DFT (r2SCAN) predicts that LaMg3Co8 (R3m) has an ωp of 3.38 eV, an rms Fermi velocity ⟨v_F²⟩^(1/2) of 2.81 ×10⁵ m/s, a ρ0 × λ of 15.0 ×10⁻¹⁶ Ω m², an ωp,min of 2.40 eV, a highest plasma frequency ωp in any direction of 3.78 eV and a ρ × λ (best axis) of 12.1 ×10⁻¹⁶ Ω m². DFT (r2SCAN) gives monoclinic Sr6Ag2Au (P21/c) an ωp of 1.95 eV, an rms Fermi velocity ⟨v_F²⟩^(1/2) of 2.78 ×10⁵ m/s, a ρ0 × λ of 38.9 ×10⁻¹⁶ Ω m², an ωp,min of 1.90 eV, a highest plasma frequency ωp in any direction of 2.04 eV and a ρ × λ (best axis) of 37.3 ×10⁻¹⁶ Ω m². r²SCAN+rVV10 predicts that tetragonal Ga2GeBi (I-42d) has an ωp of 4.91 eV, an rms Fermi velocity ⟨v_F²⟩^(1/2) of 7.02 ×10⁵ m/s, a ρ0 × λ of 16.3 ×10⁻¹⁶ Ω m², an ωp,min of 4.90 eV, a highest plasma frequency ωp in any direction of 4.92 eV and a ρ × λ (best axis) of 16.0 ×10⁻¹⁶ Ω m². DFT (r2SCAN) predicts that monoclinic Ca3Pd4Ge2 (C2/m) has an ωp of 4.00 eV, an rms Fermi velocity ⟨v_F²⟩^(1/2) of 5.91 ×10⁵ m/s, a ρ0 × λ of 20.2 ×10⁻¹⁶ Ω m², an ωp,min of 1.46 eV, a highest plasma frequency ωp in any direction of 5.96 eV and a ρ × λ (best axis) of 10.4 ×10⁻¹⁶ Ω m². DFT (r2SCAN) predicts that Nb5Bi4 (I4/m) has an ωp of 2.54 eV, an rms Fermi velocity ⟨v_F²⟩^(1/2) of 3.47 ×10⁵ m/s, a ρ0 × λ of 27.7 ×10⁻¹⁶ Ω m², an ωp,min of 2.53 eV, a highest plasma frequency ωp in any direction of 2.55 eV and a ρ × λ (best axis) of 24.8 ×10⁻¹⁶ Ω m². DFT (r2SCAN) predicts that trigonal Y2Au7Al12 (P-3) has an ωp of 3.97 eV, an rms Fermi velocity ⟨v_F²⟩^(1/2) of 5.99 ×10⁵ m/s, a ρ0 × λ of 20.0 ×10⁻¹⁶ Ω m², an ωp,min of 3.34 eV, a highest plasma frequency ωp in any direction of 5.00 eV and a ρ × λ (best axis) of 13.6 ×10⁻¹⁶ Ω m². DFT (r2SCAN) gives monoclinic La3NiCu (C2/m) an ωp of 2.78 eV, an rms Fermi velocity ⟨v_F²⟩^(1/2) of 2.90 ×10⁵ m/s, a ρ0 × λ of 19.6 ×10⁻¹⁶ Ω m², an ωp,min of 2.21 eV, a highest plasma frequency ωp in any direction of 3.13 eV and a ρ × λ (best axis) of 16.0 ×10⁻¹⁶ Ω m². DFT (r2SCAN) gives Y2Cu7Al12 (P-3) an ωp of 4.20 eV, an rms Fermi velocity ⟨v_F²⟩^(1/2) of 5.97 ×10⁵ m/s, a ρ0 × λ of 18.3 ×10⁻¹⁶ Ω m², an ωp,min of 3.37 eV, a highest plasma frequency ωp in any direction of 5.50 eV and a ρ × λ (best axis) of 11.8 ×10⁻¹⁶ Ω m². DFT (r2SCAN) gives CaAg7Zn5 (Imm2) an ωp of 6.04 eV, an rms Fermi velocity ⟨v_F²⟩^(1/2) of 8.74 ×10⁵ m/s, a ρ0 × λ of 12.2 ×10⁻¹⁶ Ω m², an ωp,min of 5.88 eV, a highest plasma frequency ωp in any direction of 6.19 eV and a ρ × λ (best axis) of 11.4 ×10⁻¹⁶ Ω m². DFT (r2SCAN) predicts that hexagonal Ti3Cr2Si3 (P63/mcm) has an ωp of 2.53 eV, an rms Fermi velocity ⟨v_F²⟩^(1/2) of 2.45 ×10⁵ m/s, a ρ0 × λ of 19.7 ×10⁻¹⁶ Ω m², an ωp,min of 1.14 eV, a highest plasma frequency ωp in any direction of 4.08 eV and a ρ × λ (best axis) of 7.89 ×10⁻¹⁶ Ω m². DFT (r2SCAN) predicts that tetragonal CaZnAl3 (I4mm) has an ωp of 4.85 eV, an rms Fermi velocity ⟨v_F²⟩^(1/2) of 8.98 ×10⁵ m/s, a ρ0 × λ of 20.7 ×10⁻¹⁶ Ω m², an ωp,min of 2.54 eV, a highest plasma frequency ωp in any direction of 5.66 eV and a ρ × λ (best axis) of 15.5 ×10⁻¹⁶ Ω m². DFT (r2SCAN) gives YPdGa6 (P4/mmm) an ωp of 5.03 eV, an rms Fermi velocity ⟨v_F²⟩^(1/2) of 8.19 ×10⁵ m/s, a ρ0 × λ of 17.1 ×10⁻¹⁶ Ω m², an ωp,min of 3.62 eV, a highest plasma frequency ωp in any direction of 5.60 eV and a ρ × λ (best axis) of 14.0 ×10⁻¹⁶ Ω m². DFT (r2SCAN) predicts that orthorhombic La12MgGe5 (Immm) has an ωp of 1.49 eV, an rms Fermi velocity ⟨v_F²⟩^(1/2) of 1.77 ×10⁵ m/s, a ρ0 × λ of 42.8 ×10⁻¹⁶ Ω m², an ωp,min of 1.27 eV, a highest plasma frequency ωp in any direction of 1.68 eV and a ρ × λ (best axis) of 35.5 ×10⁻¹⁶ Ω m². DFT (r2SCAN) gives HfTiZn2In (Amm2) an ωp of 3.32 eV, an rms Fermi velocity ⟨v_F²⟩^(1/2) of 3.98 ×10⁵ m/s, a ρ0 × λ of 18.3 ×10⁻¹⁶ Ω m², an ωp,min of 2.89 eV, a highest plasma frequency ωp in any direction of 3.89 eV and a ρ × λ (best axis) of 13.8 ×10⁻¹⁶ Ω m². DFT (r2SCAN) predicts that tetragonal Cu2PdSi (I-4m2) has an ωp of 7.38 eV, an rms Fermi velocity ⟨v_F²⟩^(1/2) of 8.47 ×10⁵ m/s, a ρ0 × λ of 7.76 ×10⁻¹⁶ Ω m², an ωp,min of 7.18 eV, a highest plasma frequency ωp in any direction of 7.76 eV and a ρ × λ (best axis) of 7.28 ×10⁻¹⁶ Ω m². r²SCAN+rVV10 predicts that tetragonal Ba3Ta2S7 (I4/mmm) has an ωp of 3.16 eV, an rms Fermi velocity ⟨v_F²⟩^(1/2) of 6.79 ×10⁵ m/s, a ρ0 × λ of 34.2 ×10⁻¹⁶ Ω m², an ωp,min of 0.47 eV, a highest plasma frequency ωp in any direction of 3.85 eV and a ρ × λ (best axis) of 23.0 ×10⁻¹⁶ Ω m². DFT (r2SCAN) gives tetragonal Ca2Ni3CuSb4 (P-4m2) an ωp of 4.00 eV, an rms Fermi velocity ⟨v_F²⟩^(1/2) of 5.39 ×10⁵ m/s, a ρ0 × λ of 17.8 ×10⁻¹⁶ Ω m², an ωp,min of 3.46 eV, a highest plasma frequency ωp in any direction of 4.24 eV and a ρ × λ (best axis) of 15.8 ×10⁻¹⁶ Ω m². DFT (r2SCAN) predicts that orthorhombic Pd8In2As (Immm) has an ωp of 4.51 eV, an rms Fermi velocity ⟨v_F²⟩^(1/2) of 5.60 ×10⁵ m/s, a ρ0 × λ of 14.4 ×10⁻¹⁶ Ω m², an ωp,min of 3.71 eV, a highest plasma frequency ωp in any direction of 5.17 eV and a ρ × λ (best axis) of 10.4 ×10⁻¹⁶ Ω m². DFT (r2SCAN) predicts that CaPtInSn (C2/m) has an ωp of 4.22 eV, an rms Fermi velocity ⟨v_F²⟩^(1/2) of 7.26 ×10⁵ m/s, a ρ0 × λ of 21.5 ×10⁻¹⁶ Ω m², an ωp,min of 3.79 eV, a highest plasma frequency ωp in any direction of 4.91 eV and a ρ × λ (best axis) of 16.1 ×10⁻¹⁶ Ω m². DFT (r2SCAN) gives HfZrRuRh (F-43m) an ωp of 5.21 eV, an rms Fermi velocity ⟨v_F²⟩^(1/2) of 4.82 ×10⁵ m/s and a ρ0 × λ of 9.31 ×10⁻¹⁶ Ω m². DFT (r2SCAN) gives Ca2Ni6GeC (R-3m) an ωp of 2.66 eV, an rms Fermi velocity ⟨v_F²⟩^(1/2) of 3.11 ×10⁵ m/s, a ρ0 × λ of 23.3 ×10⁻¹⁶ Ω m², an ωp,min of 2.57 eV, a highest plasma frequency ωp in any direction of 2.82 eV and a ρ × λ (best axis) of 20.7 ×10⁻¹⁶ Ω m². DFT (r2SCAN) predicts that hexagonal Rh2SnBi (P-6m2) has an ωp of 6.38 eV, an rms Fermi velocity ⟨v_F²⟩^(1/2) of 8.35 ×10⁵ m/s, a ρ0 × λ of 10.2 ×10⁻¹⁶ Ω m², an ωp,min of 4.97 eV, a highest plasma frequency ωp in any direction of 6.98 eV and a ρ × λ (best axis) of 8.67 ×10⁻¹⁶ Ω m². DFT (r2SCAN) gives orthorhombic CaZn3 (Cmcm) an ωp of 5.40 eV, an rms Fermi velocity ⟨v_F²⟩^(1/2) of 6.72 ×10⁵ m/s, a ρ0 × λ of 12.4 ×10⁻¹⁶ Ω m², an ωp,min of 4.53 eV, a highest plasma frequency ωp in any direction of 6.50 eV and a ρ × λ (best axis) of 9.30 ×10⁻¹⁶ Ω m². DFT (r2SCAN) predicts that tetragonal Ni5Te4 (I4/m) has an ωp of 3.50 eV, an rms Fermi velocity ⟨v_F²⟩^(1/2) of 3.50 ×10⁵ m/s, a ρ0 × λ of 15.1 ×10⁻¹⁶ Ω m², an ωp,min of 3.04 eV, a highest plasma frequency ωp in any direction of 4.27 eV and a ρ × λ (best axis) of 10.5 ×10⁻¹⁶ Ω m². DFT (r2SCAN) gives orthorhombic Y2RuB6 (Pbam) an ωp of 1.55 eV, an rms Fermi velocity ⟨v_F²⟩^(1/2) of 3.32 ×10⁵ m/s, a ρ0 × λ of 75.1 ×10⁻¹⁶ Ω m², an ωp,min of 1.16 eV, a highest plasma frequency ωp in any direction of 1.73 eV and a ρ × λ (best axis) of 60.9 ×10⁻¹⁶ Ω m². r²SCAN+U gives monoclinic Ag2CrH2F8 (C2/m) an ωp of 0.88 eV, an rms Fermi velocity ⟨v_F²⟩^(1/2) of 1.22 ×10⁵ m/s, a ρ0 × λ of 79.0 ×10⁻¹⁶ Ω m², an ωp,min of 0.68 eV, a highest plasma frequency ωp in any direction of 1.08 eV and a ρ × λ (best axis) of 56.0 ×10⁻¹⁶ Ω m². DFT (r2SCAN) gives monoclinic CeCoC2 (Cc) an ωp of 1.09 eV, an rms Fermi velocity ⟨v_F²⟩^(1/2) of 0.95 ×10⁵ m/s, a ρ0 × λ of 47.3 ×10⁻¹⁶ Ω m², an ωp,min of 0.95 eV, a highest plasma frequency ωp in any direction of 1.20 eV and a ρ × λ (best axis) of 38.0 ×10⁻¹⁶ Ω m². DFT (r2SCAN) predicts that ZrFe4Rh (F-43m) has an ωp of 3.23 eV, an rms Fermi velocity ⟨v_F²⟩^(1/2) of 2.72 ×10⁵ m/s, a ρ0 × λ of 15.2 ×10⁻¹⁶ Ω m² and a current spin polarisation P of 21 %. DFT (r2SCAN) predicts that Mg6CuAu5 (Cmmm) has an ωp of 7.87 eV, an rms Fermi velocity ⟨v_F²⟩^(1/2) of 12.3 ×10⁵ m/s, a ρ0 × λ of 10.1 ×10⁻¹⁶ Ω m², an ωp,min of 7.58 eV, a highest plasma frequency ωp in any direction of 8.11 eV and a ρ × λ (best axis) of 9.52 ×10⁻¹⁶ Ω m². DFT (r2SCAN) gives orthorhombic Sm3NiSi2 (Pnma) an ωp of 1.33 eV, an rms Fermi velocity ⟨v_F²⟩^(1/2) of 2.00 ×10⁵ m/s, a ρ0 × λ of 61.1 ×10⁻¹⁶ Ω m², an ωp,min of 1.02 eV, a highest plasma frequency ωp in any direction of 1.70 eV and a ρ × λ (best axis) of 39.3 ×10⁻¹⁶ Ω m². DFT (r2SCAN) gives BaMg2AgZn (I4mm) an ωp of 5.00 eV, an rms Fermi velocity ⟨v_F²⟩^(1/2) of 6.04 ×10⁵ m/s, a ρ0 × λ of 13.4 ×10⁻¹⁶ Ω m², an ωp,min of 4.76 eV, a highest plasma frequency ωp in any direction of 5.12 eV and a ρ × λ (best axis) of 12.3 ×10⁻¹⁶ Ω m². DFT (r2SCAN) gives MgMn2Pd5 (I4/mmm) an ωp of 3.53 eV, an rms Fermi velocity ⟨v_F²⟩^(1/2) of 5.26 ×10⁵ m/s, a ρ0 × λ of 24.1 ×10⁻¹⁶ Ω m², an ωp,min of 3.50 eV, a highest plasma frequency ωp in any direction of 3.60 eV and a ρ × λ (best axis) of 23.9 ×10⁻¹⁶ Ω m².